| Formula | Space group | Theory | Specific heat at 300 K [J/(g K)] |
|---|---|---|---|
| In7AlSb8 | F-43m | r2SCAN+rVV10 | 0.213 |
| 6H-Ta₂Ba₄O₉ | P6₃/m | DFT (r2SCAN) | 0.295 |
| ordered In₀.₁₂₅Ga₀.₈₇₅As | F4̄3m | DFT (r2SCAN) | 0.312 |
| ordered Sc₀.₅Al₀.₅N | Pmc2₁ | DFT (r2SCAN) | 0.684 |